{"compound": "monoclinic MnLiAsO4", "space_group": "Pc", "method": "r2SCAN+U", "computed lowest direct bandgap [eV]": 3.15}
{"compound": "orthorhombic Co2CuO4", "space_group": "Imma", "method": "DFT (r2SCAN)", "computed lowest direct bandgap [eV]": 0.17, "experiment": "Co2CuO4 (spinel, Fd-3m): optical gap = 1.38 eV (powder, direct transition, 32 nm crystallites, diffuse reflectance)"}
{"compound": "betaII-MnLi2SiO4", "method": "r2SCAN+U", "computed lowest direct bandgap [eV]": 3.97}
{"compound": "hexagonal TlCsO2", "space_group": "P63/mmc", "method": "hybrid DFT (HSE06)", "computed lowest direct bandgap [eV]": 2.32}
{"compound": "Cs2Al2S3Br2", "space_group": "R32", "method": "DFT-PBE", "computed lowest direct bandgap [eV]": 3.31}
{"compound": "trigonal MoCoLiCl6", "space_group": "P321", "method": "r2SCAN+U+rVV10", "computed lowest direct bandgap [eV]": 2.93}
{"compound": "rhombohedral Pt3Zn2Tl2S6", "space_group": "R-3m", "method": "hybrid DFT (HSE06)", "computed lowest direct bandgap [eV]": 1.36}
{"compound": "tetragonal Al2BiS4", "space_group": "P4/nnc", "method": "hybrid DFT (HSE06)", "computed lowest direct bandgap [eV]": 3.46}
{"compound": "orthorhombic PdCsCl3", "space_group": "Ibam", "method": "hybrid DFT (HSE06)", "computed lowest direct bandgap [eV]": 3.07}
{"compound": "orthorhombic CuNaRbI3", "space_group": "Cmcm", "method": "hybrid DFT (HSE06)", "computed lowest direct bandgap [eV]": 3.83}
{"compound": "BaLaFe2O5", "space_group": "P4/mmm", "method": "DFT (r2SCAN)", "computed lowest direct bandgap [eV]": 0.58}
{"compound": "orthorhombic BiBa2H", "space_group": "Pnma", "method": "hybrid DFT (HSE06)", "computed lowest direct bandgap [eV]": 1.50}